Calculated properties

Compound	Space group	Case	Functional	Remark	Result	experimental value
monoclinic magnesium tantalum nitride Mg$_2$TaN$_3$	C2/m, No. 12	missing Mg atom, 2d site at (0, 0.5, 0.5)	DFT-HSE06	-	(4+/2−) transition level above the valence band 0.51 eV; (4+/2−) transition level below the conduction band 1.62 eV	-
monoclinic Cu$_2$Ga$_2$SeS$_3$	C2, No. 5	antisite Ga on the Cu sublattice	DFT-HSE06	further charges may be stable	(2+/0) transition level above the valence band 1.28 eV; (2+/0) transition level below the conduction band 0.65 eV	-
monoclinic ZrO2	P21/c	Nb on Zr's site next to a vacancy of Zr	DFT-HSE06	the host may rearrange around Nb_Zr–v_Zr(0)	(0/3−) transition level above the valence band 1.81 eV; (0/3−) transition level below the conduction band 3.39 eV	-
monoclinic Zn$_3$TeS$_2$	Cc, No. 9	Li dopant on a Zn site, Wyck. 4a, frac. coords. 0.04 0.24 0.5	r²SCAN with HSE06 band edges	further charges may be stable	(0/1−) acceptor level above the valence band 0.46 eV; (0/1−) acceptor level below the conduction band 2.11 eV	-
hexagonal ScAlCO	P6$_3$mc, No. 186	missing C atom	DFT-HSE06	-	(2+/1+) double donor level above the valence band 1.77 eV; (2+/1+) double donor level below the conduction band 0.40 eV	-
amorphous Al$_{28.57}$Mg$_{14.29}$O$_{57.14}$	-	Ag interstitial, averaged over sites	DFT-r2SCAN	the same calculation in HSE06 failed its lab check; a learned potential made the glass	(2+/1+) double donor level above the valence band -0.29 eV; (1+/0) donor level above the valence band 3.30 eV; (0/1−) acceptor level above the valence band 3.12 eV; (1+/1−) transition level above the valence band 3.21 eV	-
kappa-Al$_2$O$_3$	-	Mg dopant on an Al site, Wyck. 4a, frac. coords. 0.18 0.66 0.01	DFT-HSE06	further charges may be stable	(0/1−) acceptor level above the valence band 1.04 eV; (0/1−) acceptor level below the conduction band 5.96 eV	Al2O3 (phase not stated): defect level above the valence band 0.7 eV (for Mg, acceptor, Al site, hole emission energy, thermal annealing kinetics); Al2O3 (sapphire, R-3c): defect level above the valence band 0.7 eV (single crystal, for Mg, 220 to 300 K, acceptor, thermal energy to free trapped hole, compensated crystals after UV excitation, thermal recombination kinetics)
Cu2CdGeSe4	Pmn21	Cu on Cd's site	r²SCAN with HSE06 band edges	-	(0/1−) acceptor level above the valence band 0.05 eV; (0/1−) acceptor level below the conduction band 0.89 eV	-
MgHgSi2P4	I-4	Hg vacancy	r²SCAN with HSE06 band edges	further charges may be stable	(4+/2+) transition level above the valence band 0.25 eV; (4+/2+) transition level below the conduction band 1.95 eV; (2+/0) transition level above the valence band 0.39 eV; (2+/0) transition level below the conduction band 1.81 eV; (1−/2−) double acceptor level above the valence band 0.73 eV; (1−/2−) double acceptor level below the conduction band 1.47 eV	-
monoclinic Bi$_6$MgO$_8$(SO$_4$)$_2$	C2, No. 5	Sn dopant on a Bi site, 4c (0.15, 0.51, 0.65)	DD-RSH-CAM	-	(1+/0) donor level above the valence band 2.08 eV; (1+/0) donor level below the conduction band 3.28 eV; (0/1−) acceptor level above the valence band 2.78 eV; (0/1−) acceptor level below the conduction band 2.58 eV	-
Rb2PtCl6	#225	platinum-site neodymium	r²SCAN+rVV10 with HSE06 band edges	4f levels left out	(0/1−) acceptor level above the valence band 1.10 eV; (0/1−) acceptor level below the conduction band 2.05 eV	-
monoclinic GeNb$_2$O$_6$	Cc, No. 9	N dopant on an O site, Wyck. 4a, frac. coords. 0.06 0.08 0.29	DFT-HSE06	-	(1+/0) donor level above the valence band 0.71 eV; (1+/0) donor level below the conduction band 1.98 eV; (0/1−) acceptor level above the valence band 0.94 eV; (0/1−) acceptor level below the conduction band 1.75 eV	-
monoclinic aluminum tin selenide Al$_4$SnSe$_7$	Pc, No. 7	missing Se atom, Wyck. 2a, frac. coords. 0.37 0.42 0.69	DFT-HSE06	-	(2+/0) transition level above the valence band 0.88 eV; (2+/0) transition level below the conduction band 2.33 eV; (0/2−) transition level above the valence band 2.62 eV; (0/2−) transition level below the conduction band 0.59 eV	-
inverse spinel Zn$_2$SnO$_4$	Imma, No. 74	Sb dopant on a Sn site	r²SCAN with HSE06 band edges	-	(1+/0) donor level above the valence band 2.79 eV; (1+/0) donor level below the conduction band 0.03 eV	-
monoclinic strontium aluminum oxide SrAl$_2$O$_4$	P2$_1$, No. 4	Mg dopant on an Al site, Wyck. 2a, frac. coords. 0.29 0.66 0.81	r²SCAN with HSE06 band edges	-	(0/1−) acceptor level above the valence band 1.39 eV; (0/1−) acceptor level below the conduction band 4.56 eV	-
V2O5	Cmcm	O vacancy	DD-RSH-CAM	further charges may be stable; From another starting structure this defect rearranged the whole cell, so a lower form exists, its energies are upper limits, and its levels may be wrong	(2+/1+) double donor level above the valence band 3.09 eV; (2+/1+) double donor level below the conduction band 2.28 eV; (1+/0) donor level above the valence band 5.06 eV; (1+/0) donor level below the conduction band 0.30 eV	-